DFT results

Fe6PtPd (C2/m), C2/m order; PBEsol+DMFT; highest long-lived on-site d-electron moment in the paramagnetic (PM) phase 2.113 Bohr magnetons; highest instantaneous on-site magnetic moment of the d electrons 2.549 Bohr magnetons
FeIr4Ni2Pd (Pm); PBEsol+DMFT; highest long-lived on-site d-electron moment in the paramagnetic (PM) phase 2.246 Bohr magnetons; highest instantaneous on-site magnetic moment of the d electrons 2.608 Bohr magnetons
HfFeNi6 (P4/mmm), +2% uniaxial strain along [001]; PBEsol+DMFT; highest long-lived on-site d-electron moment in the paramagnetic (PM) phase 2.672 Bohr magnetons; highest instantaneous on-site magnetic moment of the d electrons 2.850 Bohr magnetons
Hf3ZrFe8 (R3m); PBEsol+DMFT; highest long-lived on-site d-electron moment in the paramagnetic (PM) phase 1.003 Bohr magnetons; highest instantaneous on-site magnetic moment of the d electrons 2.054 Bohr magnetons; m*/m_band 2.223
FePd2Ni5 (I4/mmm), at 6 GPa; PBEsol+DMFT; highest long-lived on-site d-electron moment in the paramagnetic (PM) phase 2.584 Bohr magnetons; highest instantaneous on-site magnetic moment of the d electrons 2.793 Bohr magnetons
delta-Al3Ni2 (P-3m1); PBEsol+DMFT; highest long-lived on-site d-electron moment in the paramagnetic (PM) phase 0.035 Bohr magnetons; highest instantaneous on-site magnetic moment of the d electrons 0.937 Bohr magnetons
Ti5Sn3O (P63/mcm); PBEsol+DMFT; highest long-lived on-site d-electron moment in the paramagnetic (PM) phase 0.219 Bohr magnetons; highest instantaneous on-site magnetic moment of the d electrons 1.689 Bohr magnetons
TiPSe (Immm); PBEsol+DMFT; highest long-lived on-site d-electron moment in the paramagnetic (PM) phase 0.000 Bohr magnetons; highest instantaneous on-site magnetic moment of the d electrons 1.565 Bohr magnetons; m*/m_band 1.061
Co4Pt5Cu (P4/mmm), +2% biaxial strain in the (001) plane; PBEsol+DMFT; highest long-lived on-site d-electron moment in the paramagnetic (PM) phase 1.412 Bohr magnetons; highest instantaneous on-site magnetic moment of the d electrons 1.845 Bohr magnetons; m*/m_band 3.073
Hf5Ru (P4/mmm), on the lattice of Nb5Ru; PBEsol+DMFT; highest long-lived on-site d-electron moment in the paramagnetic (PM) phase 0.104 Bohr magnetons; highest instantaneous on-site magnetic moment of the d electrons 1.470 Bohr magnetons; m*/m_band 1.020
Ti2Co4GaAl (P4/mmm); PBEsol+DMFT; highest long-lived on-site d-electron moment in the paramagnetic (PM) phase 0.292 Bohr magnetons; highest instantaneous on-site magnetic moment of the d electrons 1.595 Bohr magnetons; m*/m_band 1.555
Rb2RuClBr5 (I4mm); PBEsol+DMFT; highest long-lived on-site d-electron moment in the paramagnetic (PM) phase 1.731 Bohr magnetons; highest instantaneous on-site magnetic moment of the d electrons 2.127 Bohr magnetons
VFeSb (P63/mmc), (11-20) face, 8.7 Å film; PBEsol+DMFT; highest long-lived on-site d-electron moment in the paramagnetic (PM) phase 2.015 Bohr magnetons; highest instantaneous on-site magnetic moment of the d electrons 2.442 Bohr magnetons
MgFe6Ge4 (R-3m), (10-11) face, 8.4 Å film; PBEsol+DMFT; highest long-lived on-site d-electron moment in the paramagnetic (PM) phase 1.471 Bohr magnetons; highest instantaneous on-site magnetic moment of the d electrons 2.197 Bohr magnetons; m*/m_band 2.735
VTaC (P21/m), on the lattice of TiTaC; PBEsol+DMFT; highest long-lived on-site d-electron moment in the paramagnetic (PM) phase 0.146 Bohr magnetons; highest instantaneous on-site magnetic moment of the d electrons 1.813 Bohr magnetons; m*/m_band 1.190
molybdenum ditelluride, two-dimensional (2D) nanosheet; PBEsol+DMFT; highest long-lived on-site d-electron moment in the paramagnetic (PM) phase 0.055 Bohr magnetons; highest instantaneous on-site magnetic moment of the d electrons 1.755 Bohr magnetons; m*/m_band 1.075
ZrNi2Ge2 (I4/mmm); PBEsol+DMFT; highest long-lived on-site d-electron moment in the paramagnetic (PM) phase 0.071 Bohr magnetons; highest instantaneous on-site magnetic moment of the d electrons 0.970 Bohr magnetons; m*/m_band 1.182
Ag3VTe4 (P-43m); PBEsol+DMFT; highest long-lived on-site d-electron moment in the paramagnetic (PM) phase 0.173 Bohr magnetons; highest instantaneous on-site magnetic moment of the d electrons 1.861 Bohr magnetons
HfTaSi, slab model of the (001) surface, about 7 Å thick (on the ordered crystal's own axes), with Ti for the outermost Hf; PBEsol+DMFT; highest long-lived on-site d-electron moment in the paramagnetic (PM) phase 0.247 Bohr magnetons; highest instantaneous on-site magnetic moment of the d electrons 1.645 Bohr magnetons; m*/m_band 1.185
1T-VSe2 (P-3m1), +1.6% biaxial strain in the (0001) plane; PBEsol+DMFT; highest long-lived on-site d-electron moment in the paramagnetic (PM) phase 0.694 Bohr magnetons; highest instantaneous on-site magnetic moment of the d electrons 1.947 Bohr magnetons; m*/m_band 1.661
pentlandite-type Co9Se8; PBEsol+DMFT; highest long-lived on-site d-electron moment in the paramagnetic (PM) phase 0.180 Bohr magnetons; highest instantaneous on-site magnetic moment of the d electrons 1.459 Bohr magnetons; m*/m_band 1.496
NbSn2SSe5 (P3m1); PBEsol+DMFT; highest long-lived on-site d-electron moment in the paramagnetic (PM) phase 0.285 Bohr magnetons; highest instantaneous on-site magnetic moment of the d electrons 1.724 Bohr magnetons; m*/m_band 1.203
TiPtAl (P63/mmc), -1.2% uniaxial strain along [11-20]; PBEsol+DMFT; highest long-lived on-site d-electron moment in the paramagnetic (PM) phase 0.243 Bohr magnetons; highest instantaneous on-site magnetic moment of the d electrons 1.619 Bohr magnetons; m*/m_band 1.209
Cd2MnS3 (P63mc); PBEsol+DMFT (remark: not the ground state); highest long-lived on-site d-electron moment in the paramagnetic (PM) phase 4.817 Bohr magnetons; highest instantaneous on-site magnetic moment of the d electrons 4.835 Bohr magnetons